Ba2Pd3PtSn4 in P-4m2 was studied in r2SCAN meta-GGA, where its energy above the ground-state hull equals 20 meV atom⁻¹, its cohesive energy equals 4.28 eV/atom, its DOS at the Fermi level equals 0.52 per eV per atom, its band-structure Sommerfeld coefficient γ_band equals 12.3 mJ/(mol K²), its crystal density equals 8.57 g/cm3 and its formation enthalpy with spin-orbit coupling equals -0.759 eV/atom.
Within r2SCAN meta-GGA, Ba₂ZnGe₃ in #194 is found to have an energy above the ground-state hull of 18 meV atom⁻¹, a cohesive energy of 3.47 eV/atom, a DOS at the Fermi level of 0.15 per eV per atom, a band-structure Sommerfeld coefficient γ_band of 2.16 mJ/(mol K²) and a crystal density of 5.56 g/cm3.
Within r2SCAN meta-GGA, Fe₁₅GaAl₄ in #123 is found to have an energy above the ground-state hull of 10 meV atom⁻¹, a cohesive energy of 4.52 eV/atom, a DOS at the Fermi level of 0.39 per eV per atom, a band-structure Sommerfeld coefficient γ_band of 18.2 mJ/(mol K²) and a crystal density of 6.98 g/cm3.
Within r2SCAN+rVV10, BaSn₂Te₃ in #164 is found to have a S_vib(50 K) of 69.0 J/(mol K), a S_vib(100 K) of 151.8 J/(mol K), a S_vib(200 K) of 249.6 J/(mol K), a S_vib(298 K) of 308.4 J/(mol K), a S_vib(600 K) of 412.2 J/(mol K) and a S_vib(1000 K) of 488.4 J/(mol K).
Within PBEsol+DMFT at 600 K with a fixed double counting, LiMgCr₆GaC₃ in #156 is found to have a smaller of the magnetic-ion shares of the valence and conduction band edge states in DMFT, taken as 0 when no gap exists or a wide band sets it of 0.00 % and an electronic heat capacity coefficient by DMFT of 35 mJ/(mol K²).
Within r2SCAN meta-GGA, Hf2NbFe5B2 in P4/mbm is found to have an energy above the ground-state hull of 194 meV atom⁻¹, a cohesive energy of 5.74 eV/atom, a DOS at the Fermi level of 0.19 per eV per atom, a band-structure Sommerfeld coefficient γ_band of 4.5 mJ/(mol K²), a crystal density of 10.58 g/cm3 and a formation enthalpy with spin-orbit coupling of -0.258 eV/atom.
Ca2IrGa2 in C2/m was studied in r2SCAN meta-GGA, where its energy above the ground-state hull equals 41 meV atom⁻¹, its cohesive energy equals 4.02 eV/atom, its DOS at the Fermi level equals 0.43 per eV per atom, its band-structure Sommerfeld coefficient γ_band equals 5.10 mJ/(mol K²), its crystal density equals 6.15 g/cm3 and its formation enthalpy with spin-orbit coupling equals -0.616 eV/atom.
Within PBEsol+DMFT, HfTiNbN₃ in #107 (at 4.5 GPa) is found to have a Sommerfeld constant of 5.268 mJ/(mol K²).
Within r2SCAN, harmonic, at constant volume, TlV₃O₈ in #11 is found to have a harmonic heat capacity CV at 298 K (r2SCAN) of 220 J/(mol K).
Within GGA-PBEsol, MoIr₃ in #221 is found to have a direction-averaged CLTE at 300 K of 6.503 ppm/K, an overall Grueneisen parameter (T = 300 K) of 2.556, a heat capacity at 300 K under constant pressure of 98.80 J/(mol K) and an entropy at 298.15 K of 136.68 J/(mol K).
amorphous La36Si34Al30 oxynitride with 15% N was studied in r2SCAN+rVV10 (remark: a learned potential made the glass), where its vibrational entropy S_vib at 300 K equals 2.16 k_B per atom and its zero-point energy (ZPE) equals 82.5 meV atom⁻¹.
Within PBEsol+DMFT, WCo₃CuAl₃ in #99 is found to have a Sommerfeld constant of 77.816 mJ/(mol K²).
Within r2SCAN+rVV10, amorphous 70.8ZnO-12.4Ga₂O₃-16.9SiO₂ (mol%) (remark: a learned potential made the glass) is found to have a vibrational entropy S_vib at 300 K of 2.53 k_B per atom and a zero-point energy (ZPE) of 69.9 meV atom⁻¹.
Ta₅V in #65 ((010)-plane biaxial strain: +1.5%) was studied in PBEsol+DMFT, where its Sommerfeld constant equals 25.122 mJ/(mol K²).
Within PBEsol+DMFT at 600 K with a fixed double counting, ScTaC₂ in #166 is found to have a smaller of the magnetic-ion shares of the valence and conduction band edge states in DMFT, taken as 0 when no gap exists or a wide band sets it of 0.00 % and an electronic heat capacity coefficient by DMFT of 1.316 mJ/(mol K²).
Within r2SCAN meta-GGA, SmGa₆ in #125 is found to have an energy above the ground-state hull of 0.0 meV atom⁻¹, a DOS at the Fermi level of 0.12 per eV per atom, a band-structure Sommerfeld coefficient γ_band of 1.96 mJ/(mol K²) and a crystal density of 7.00 g/cm3.
NiPdSi2 in P21/m was studied in r2SCAN meta-GGA, where its S_vib(50 K) equals 6.0 J/(mol K), its S_vib(100 K) equals 26.8 J/(mol K), its S_vib(200 K) equals 70.8 J/(mol K), its S_vib(298 K) equals 104.0 J/(mol K), its S_vib(600 K) equals 169.6 J/(mol K) and its S_vib(1000 K) equals 219.6 J/(mol K).
Within r2SCAN meta-GGA, MnPtZn₂ in #139 is found to have an energy above the ground-state hull of 0.0 meV atom⁻¹, a cohesive energy of 3.46 eV/atom, a DOS at the Fermi level of 0.25 per eV per atom, a band-structure Sommerfeld coefficient γ_band of 2.32 mJ/(mol K²), a crystal density of 11.14 g/cm3 and a formation enthalpy with spin-orbit coupling of -0.486 eV/atom.
La2Co2Rh3B4 in Fmmm was studied in r2SCAN meta-GGA, where its energy above the ground-state hull equals 11 meV atom⁻¹, its cohesive energy equals 5.91 eV/atom, its DOS at the Fermi level equals 0.37 per eV per atom, its band-structure Sommerfeld coefficient γ_band equals 9.6 mJ/(mol K²) and its crystal density equals 8.50 g/cm3.
TaRu₃ in #221 was studied in PBEsol+DMFT, where its Sommerfeld constant equals 11.672 mJ/(mol K²).
MgHfN₂ in #166 was studied in r2SCAN meta-GGA, where its S_vib(50 K) equals 4.0 J/(mol K), its S_vib(100 K) equals 16.0 J/(mol K), its S_vib(200 K) equals 45.6 J/(mol K), its S_vib(298 K) equals 72.4 J/(mol K), its S_vib(600 K) equals 132.4 J/(mol K) and its S_vib(1000 K) equals 180.8 J/(mol K).
VW₃Se₇Te in #156 was studied in PBEsol+DMFT, where its Sommerfeld constant equals 21.83 mJ/(mol K²).
Hf₂V₃Pt in #166 was studied in PBEsol+DMFT, where its Sommerfeld constant equals 14.118 mJ/(mol K²).
Within PBEsol+DMFT, TiP in #225 is found to have a Sommerfeld constant of 3.662 mJ/(mol K²).
Sn₂O(C₄O₄)·H₂O in #12 was studied in r2SCAN+rVV10, where its S_vib(50 K) equals 32 J/(mol K), its S_vib(100 K) equals 87 J/(mol K), its S_vib(200 K) equals 181 J/(mol K), its S_vib(298 K) equals 253 J/(mol K), its S_vib(600 K) equals 420 J/(mol K) and its S_vib(1000 K) equals 568 J/(mol K).
Within PBEsol+DMFT, TiV2MoN2 in Imm2 is found to have a Sommerfeld constant of 11.700 mJ/(mol K²).
ScRu₂Ge₂ in #139 (element: Sc) was studied in r2SCAN, harmonic, where its edge wavenumber ratio ν_high/ν_low for the first gap in the r2SCAN lattice vibration spectrum (1 in the absence of a gap) equals 1, its zero-point energy EZP from r2SCAN phonons equals 33.7 meV atom⁻¹, its vibrational contribution to the entropy at 298 K using the r²SCAN functional equals 162.5 J/(mol K), its average vibrational frequency of Sc (r2SCAN) equals 104 cm^-1, its mean force constant of Sc (r2SCAN) equals 30 N/m and its RMS displacement of Sc along one axis at 0 K (r2SCAN) equals 0.0617 Å.
Pt2Ni in I4/mmm was studied in PBEsol+DMFT, where its Sommerfeld constant equals 16.680 mJ/(mol K²).
BaInGe2 in Pnma was studied in r2SCAN meta-GGA, where its energy above the ground-state hull equals 110 meV atom⁻¹, its cohesive energy equals 3.45 eV/atom, its DOS at the Fermi level equals 0.42 per eV per atom, its band-structure Sommerfeld coefficient γ_band equals 3.96 mJ/(mol K²) and its crystal density equals 5.85 g/cm3.
Within r2SCAN meta-GGA, Ni2In3 is found to have a reaction volume change ΔV/V0 (elements → compound) of -11.9 %, a formation energy relative to the pure elements of -107.5 kJ/mol and an energy above competing phases of -10.0 kJ/mol.
Within r2SCAN meta-GGA, Ga₄PN₃ in #8 is found to have a direction-averaged CLTE at 300 K of 4.614 ppm/K, an overall Grueneisen parameter (T = 300 K) of 0.864, a heat capacity at 300 K under constant pressure of 154.08 J/(mol K) and an entropy at 298.15 K of 154.32 J/(mol K).
Nb₅Ru₆Sb in #71 was studied in r2SCAN meta-GGA, where its energy above the ground-state hull equals 75 meV atom⁻¹, its cohesive energy equals 6.32 eV/atom, its DOS at the Fermi level equals 0.68 per eV per atom, its band-structure Sommerfeld coefficient γ_band equals 19.1 mJ/(mol K²), its crystal density equals 10.41 g/cm3 and its formation enthalpy with spin-orbit coupling equals -0.283 eV/atom.